ordered MgSnAs₁.₅P₀.₅ (space group C2), chromium substituting for tin (Cr(Sn)) / HSE06 hybrid DFT / acceptor ionization energy (0/−1) 0.83 eV / (0/−1) acceptor level below the conduction band 0.65 eV
B3 aluminum arsenide, hydrogen-carbon pair (Hᵢ–C(As)) / r2SCAN meta-GGA / pair binding energy for (C(As)–Hᵢ)⁰ from C(As)⁻¹ + Hᵢ⁺¹ (energy released on pairing) 1.19 eV / pair binding energy for (C(As)–Hᵢ)⁻² from C(As)⁻¹ + Hᵢ⁻¹ (energy released on pairing) 0.01 eV
Ga₂Ir₂Ta₂Zr (space group R-3m) / r2SCAN meta-GGA / unscreened Drude plasma frequency ħω_p 1.67 eV / minimum unscreened ħω_p over polarizations 1.16 eV / lowest-energy plasmon 16.19 eV / absorptance averaged over the solar spectrum in the opaque limit 49 % / fraction of daylight transmitted by a 10-nm-thick film 23 % / spectral extent of optical hyperbolicity 0.00 eV
BeCu₂SiS₄ (space group I-42m), copper vacancy (V(Cu)), in the growth regime where the defect forms most readily / r²SCAN with HSE06 band edges / defect formation energy at mid-gap -0.14 eV
TaV6Ru5 (space group Immm) / r2SCAN meta-GGA / 5d-projected local density of states at the Fermi level per eV per tantalum atom 0.26 / 3d-projected local density of states at the Fermi level per eV per vanadium atom 1.29 / 4d-projected local density of states at the Fermi level per eV per ruthenium atom 0.47
NiZr₄P (space group P4/mcc) / r2SCAN meta-GGA / average Zr Bader charge 0.80 e / average Ni Bader charge -1.59 e / average P Bader charge -1.60 e
cinnabar-type mercuric oxide / rev-vdW-DF2 / lattice contribution to the thermal conductivity normal to the c axis at room temperature 1.211 W/(m K)
GeS₂O₆ (space group P2₁/c), chlorine substituting for oxygen (Cl(O)), Wyckoff position 4e at (0.3, 0.72, 0.59) / r²SCAN with HSE06 band edges / ZPL energy for hole capture by the 0 charge state 2.63 eV / reorganization energy for hole capture by the q = 0 defect 1.42 eV / mean phonon energy E_ph for capture of a hole by the 0 charge state 53 meV / Huang–Rhys factor S (lower bound, hole capture, q = 0) 26.9 / classical hole capture barrier (q = 0) 0.26 eV / PL band maximum ħω_max for radiative capture of a VBM hole in charge state 0 1.21 eV
ZnCuF₆ (space group R-3) / HSE06 hybrid DFT / computed E_g (one spin channel) 3.50 eV
CuIn2AsTe2 (space group I-4m2) / r²SCAN+rVV10 / electron effective mass m_n* (density of states) 0.027 m_e / effective density of states in the conduction band at room temperature 1.1e+17 per cm³ / gap to the next-higher conduction band 1.33 eV / valence-band hole effective mass 0.47 m_e / DOS effective mass m*_DOS (holes) 1.1 m_e / effective density of states in the valence band at room temperature 2.7e+19 per cm³
SnCo (space group P6₃/mmc) / r2SCAN meta-GGA / net magnetization 0.0 μB per atom
Zn3SSe2 (space group P3m1) / revM11 / computed lowest direct band-gap energy E_dir 7.069 eV
Sn₂AuZr (space group P4/mmm) / r2SCAN meta-GGA / ρλ along the worst axis 12.8 ×10⁻¹⁶ Ω m²
Zr₃MnSe₆ (space group R-3) / r2SCAN meta-GGA / plasma frequency 2.10 eV / √⟨v_F²⟩ 3.39 ×10⁵ m/s / figure of merit ρ_0λ 40.3 ×10⁻¹⁶ Ω m² / minimum plasma frequency 1.05 eV / max. plasma freq. 2.46 eV / product of bulk resistivity and mean free path (ρ_0λ) along the optimal axis 29.7 ×10⁻¹⁶ Ω m²
titanium tritelluride (space group P4/mmm), at the lattice parameters of SnTe₃ / MACE-MPA-0 (machine-learned potential) / B_0 29 GPa
GaCd₂AgO₄ (space group I-42m), (100)-oriented surface, 5.1 Å thick / r²SCAN+D3(BJ) / CBM depth below vacuum 5.2 eV
PdIr₂Rh₄ (space group R-3m) / r2SCAN meta-GGA / computed energy gap including spin-orbit interaction 0.00 eV
Mg3ZnO4 (space group C2/m), -0.75% biaxial strain in the (100) plane / r2SCAN meta-GGA / maximum distance from O to its first-shell neighbors 2.130 Å / out-of-plane strain normal to (100) 0.339 %
(NH₄)₂CuCl₄·2H₂O (space group P4₂/mnm) / r²SCAN+rVV10 / energy above the convex hull 6 meV atom⁻¹ / atomization energy per atom 3.33 eV/atom / density ρ 2.13 g/cc; vs experimental value: density 1.993 g/cm³ (298 K)
InZnAgTe₃ (space group Cm), promethium substituting for silver (Pm(Ag)), in the growth regime where the defect forms most readily / r²SCAN+rVV10 with HSE06 band edges (remark: further charges may be stable) / defect formation energy at mid-gap 2.53 eV
Al₃Pt₂Mg₂ (space group C2/m) / r2SCAN meta-GGA / stiffness matrix element C11 165 GPa / stiffness matrix element C12 58.9 GPa / stiffness matrix element C13 54.7 GPa / stiffness matrix element C22 208 GPa / stiffness matrix element C23 88.2 GPa / stiffness matrix element C33 209 GPa
Al₂NaS₃I (space group Cm), biaxial ε_∥ = -1.5%, (001) plane / r2SCAN meta-GGA / volume 26 Å^3/atom
TaNb3Ru4 (space group P4/mmm), (100) surface, ending in half a plane of Ru over TaNb3 / r2SCAN meta-GGA / surface formation energy 2.5 J m-2
TaMn₃Li₄S₈ (space group R-3m) / r2SCAN meta-GGA / density of states at the Fermi energy including spin-orbit interaction 0.34 per eV per atom / spin-orbit-corrected cohesive energy E_coh 4.16 eV/atom
SnPd₃Te (space group Pmc2₁) / r2SCAN meta-GGA / reflectivity for light of wavelength 450 nm 47 % / reflectivity for light of wavelength 550 nm 57 % / reflectivity for light of wavelength 633 nm 62 % / reflectivity for light of wavelength 650 nm 63 %
Ca₄N₂S (space group Cmcm) / HSE06 hybrid DFT / computed smallest valence-to-conduction band separation at the same k-point 2.07 eV
Bi₂Ca₃Sb (space group P6₃/mcm) / r²SCAN+rVV10 / imaginary part of the dielectric constant due to interband transitions at 3 eV 4.4 / imaginary part of the dielectric constant due to interband transitions at 5 eV 8.4
TaYN₂ (space group Pnma) / r2SCAN meta-GGA / driving force (−ΔE) for reaction with solid copper 0.00 eV per Cu atom / first-step mass gain due to Cu uptake 0.0 %
Al₂SrTe₄ (space group P4/nbm) / r²SCAN+rVV10 / single-axis rms displacement u_rms (Sr, 0 K) 0.050 Å / single-axis rms displacement u_rms (Al, 0 K) 0.054 Å / single-axis rms displacement u_rms (Te, 0 K) 0.042 Å
Al₆Mn₆Zr (space group Imm2) / r2SCAN meta-GGA (remark: metallic, and in good metals electrons carry most of the heat) / bulk modulus divided by modulus of rigidity 1.18 / v_l 6.51 km/s / shear wave velocity 4.11 km/s / v_m 4.52 km/s / Θ_D 547 K / minimum phonon thermal conductivity 1.4 W/(m K)
C7H4IN (space group P21/c) / r²SCAN+rVV10 / average C Bader charge 0.11 e / average H Bader charge 0.10 e / average N Bader charge -1.29 e / average I Bader charge 0.12 e
Nd₃Si₂S₈I (space group C2/c), evaluated at temperature T = 600 K / r2SCAN meta-GGA / κ_lat 0.59 W/(m K) / isotopically pure lattice thermal conductivity 0.60 W/(m K) / lattice thermal conductivity including grain-boundary scattering (100 nm grains) 0.55 W/(m K) / phononic thermal diffusivity 0.36 mm²/s / isochoric heat capacity per unit volume 1.66 MJ/(m³ K) / heat-capacity-weighted anharmonic phonon linewidth as a percentage of frequency 5.7